Simulation summary

PBEsol, harmonic gives CaPb3 in Pm-3m a PBEsol first phonon gap edge ratio (upper/lower, 1 if gapless) of 1.52, a zero-point vibrational energy calculated with PBEsol of 14.6 meV atom⁻¹ and a harmonic lattice entropy at 298 K from PBEsol phonons of 208.8 J/(mol K).